AsO (space group P-1) by rVV10 => mass per unit volume 4.735 g/cm^3, mean nearest-neighbour (NN) spacing 1.901 Å, average nearest-neighbor distance around O (CN = 2) 1.901 Å
Ti4Tl2C3 (space group P-3m1) by r²SCAN => mass per unit volume 8.29 g/cm^3, formation energy with respect to competing phases 90 meV atom⁻¹, cohesive energy of the solid 5.76 eV/atom, density of states at the Fermi energy 0.48 per eV per atom